Computed values

Within PET-OMAD-S (machine-learned potential), MoW2Nb (space group P2/m) is found to have a unit cell volume (4 atoms) of 64.01 Å³.
Li3Cu (space group Pm-3m) was studied in SevenNet-0 (machine-learned potential), where its unit cell volume equals 60.74 Å³, its number of formula units Z equals 1 and its volume per atom equals 15.19 Å³.
Within r2SCAN+rVV10, SnMg2Te3 (space group P63/mmc) is found to have a unit cell volume of 339.5 Å³, a number of formula units Z of 2 and a volume per atom of 28.29 Å³.
NiAgCu6 (space group P2/m) was studied in hybrid DFT (HSE06), where its unit cell volume equals 100.3 Å³ and its number of formula units Z equals 1.
Within DFT (r2SCAN), A15 Nb3Ge is found to have a unit cell volume (Z = 2) of 136.1 Å³ and a volume per atom of 17.01 Å³.
Hf2Sn2TeS3Se4 (space group P1) was studied in DFT (r2SCAN), where its unit cell volume equals 390.3 Å³ and its number of formula units Z equals 1.
ZrHfCAs (space group P3m1) was studied in DFT (r2SCAN), where its unit cell volume equals 64.79 Å³, its number of atoms in the cell equals 4 and its volume per atom equals 16.20 Å³.
Sc3Zn4Al2 (space group C2/m) was studied in DFT-PBEsol, where its unit cell volume equals 309.0 Å³ and its number of atoms in the cell equals 18.
Bi4La5S (space group Immm) was studied in r2SCAN+rVV10, where its unit cell volume equals 682.6 Å³ and its number of formula units Z equals 2.
Within MACE-MPA-0+D3(BJ) (machine-learned potential), P3Cl14Br (space group I4/m) is found to have a unit cell volume (Z = 2) of 971.7 Å³.
Pt8Sc (space group I4/mmm) was studied in SevenNet-0 (machine-learned potential), where its unit cell volume equals 285.7 Å³ and its number of formula units Z equals 2.
Within DFT-PBEsol, Zn2La3N3P2 (space group I4/mmm) is found to have a unit cell volume (20 atoms) of 331.2 Å³.
rock-salt RbF (space group Fm-3m) was studied in SCAN, where its unit cell volume equals 176.5 Å³ and its number of atoms in the cell equals 8.
Within rigid-ion Morse (force field), Sn3GeO8 (space group Immm) is found to have a unit cell volume of 271.4 Å³ and a number of formula units Z of 2.
SnCdO3 (space group R3c) was studied in BEEF-vdW, where its unit cell volume (hexagonal axes) equals 393.3 Å³ and its number of atoms in the cell equals 30.
Within PET-MAD-S 1.6+D3(BJ) (machine-learned potential), Ca2RbCs4As3 (space group I4/mmm) is found to have a unit cell volume of 757.3 Å³ and a number of atoms in the cell of 20.
CdAgCa2 (space group Fm-3m) was studied in DFT (LDA), where its unit cell volume (16 atoms) equals 380.3 Å³.
Within DFT (r2SCAN), Al3Ir2NiZr3 (space group P-62m) is found to have a unit cell volume of 151.4 Å³ and a number of atoms in the cell of 9.
Within MACE-MPA-0 (machine-learned potential), Mo3Te2S2 (space group C2/m) is found to have a unit cell volume (14 atoms) of 274.5 Å³.
La6PSe3S2 (space group C2/m) was studied in r2SCAN+rVV10, where its unit cell volume (Z = 2) equals 649.4 Å³.
SnAlInCl6 (space group P1) was studied in DFT (r2SCAN), where its unit cell volume (Z = 1) equals 300.4 Å³ and its volume per atom equals 33.38 Å³.
Ag3Cu2NiAl2 (space group Amm2) was studied in DFT-PBE, where its unit cell volume equals 237.5 Å³ and its number of formula units Z equals 2.
Within hybrid DFT (HSE06), BiLi3O4 (space group I-42m) is found to have a unit cell volume of 191.1 Å³ and a number of atoms in the cell of 16.
Within DFT (r2SCAN), Ti2AlN3 (space group P4/nmm) is found to have a unit cell volume of 109.6 Å³, a number of formula units Z of 2 and a volume per atom of 9.130 Å³.
Within r2SCAN+rVV10, As16S17 (space group P1) is found to have a unit cell volume of 855.7 Å³, a number of atoms in the cell of 33 and a volume per atom of 25.93 Å³.
Ga2Cu9Au (space group P3m1) was studied in DFT-PBE, where its unit cell volume (12 atoms) equals 161.9 Å³.
Within DFT (r2SCAN), AlSiS3 (space group R-3) is found to have a unit cell volume (hexagonal axes) of 604.5 Å³ and a number of atoms in the cell of 30.
Bi4O5S (space group Pcc2) was studied in r2SCAN+rVV10, where its unit cell volume equals 1395 Å³ and its number of formula units Z equals 8.
Pt4Ti2HfSb4 (space group Ama2) was studied in DFT (r2SCAN), where its unit cell volume equals 961.1 Å³ and its number of formula units Z equals 4.
Within DFT (r2SCAN), Pt2YLu2 (space group P4/mbm) is found to have a unit cell volume (Z = 2) of 225.8 Å³ and a volume per atom of 22.58 Å³.
Within PET-MAD-S 1.6 (machine-learned potential), InAl3N4 (space group P3m1) is found to have a unit cell volume of 93.18 Å³ and a number of formula units Z of 1.
Within DFT-PBEsol, SnTiBa2O6 (space group Fm-3m) is found to have a unit cell volume of 532.1 Å³ and a number of atoms in the cell of 40.